crystal; symmetry; theory; result
Cr3Si-type trimolybdenum silicide; -; DFT-PBEsol; "volume of the unit cell (8 atoms) 115.0 Å³; volume per atom 14.38 Å³"
hexagonal Ce4CuOS6; P63mc, no. 186; DFT (r2SCAN); "conventional cell volume 508.6 Å³; number of formula units Z 2"
UOTe; P4/nmm; hybrid DFT (HSE06); "unit cell volume 120.2 Å³; number of formula units Z 2"
trigonal GaAl3As2Sb2; P3m1, no. 156; MS-B86bl; "volume of the unit cell 213.0 Å³; number of formula units Z 1"
B2NP; R3m; PET-OMat-S (machine-learned potential); volume of the conventional unit cell (hexagonal axes, 12 atoms) 105.6 Å³
orthorhombic BaMg2In3; Cmcm, no. 63; DFT (r2SCAN); volume of the unit cell (Z = 4) 692.6 Å³
Sr2TiN2F2; I4/mmm; DFT-PBE; unit-cell volume (14 atoms) 214.5 Å³
monoclinic Ba3Ni3As4; C2/m, no. 12; DFT (r2SCAN); cell volume (Z = 16) 4062 Å³
orthorhombic B3AlN4; Amm2, no. 38; PET-OMat-S (machine-learned potential); cell volume V (Z = 2) 114.2 Å³
monoclinic Nb2WSe2S4; Cm, no. 8; optB86b-vdW; "unit cell volume 353.5 Å³; number of atoms in the cell 18; volume per atom 19.64 Å³"
rhombohedral NaRhBr6; R-3, no. 148; DFT (r2SCAN); "unit cell volume (hexagonal axes) 660.4 Å³; number of formula units Z 3; volume per atom 27.52 Å³"
SnSi7; R3m; GFN1-xTB (tight binding); "unit cell volume (hexagonal axes) 553.0 Å³; number of atoms in the cell 24; volume per atom 23.04 Å³"
hexagonal rubidium hydrogen selenide; P63mc, no. 186; DFT (r2SCAN); cell volume (Z = 2) 187.4 Å³
triclinic C16H10BrNO2; P-1, no. 2; r2SCAN+rVV10; cell volume (Z = 2) 641.4 Å³
tetragonal PtRuGeSi; P4mm, no. 99; PET-OMat-S (machine-learned potential); unit cell volume (Z = 1) 59.32 Å³
perovskite potassium cobalt fluoride; Pm-3m, no. 221; hybrid DFT (HSE06); "unit-cell volume 68.15 Å³; number of atoms in the cell 5"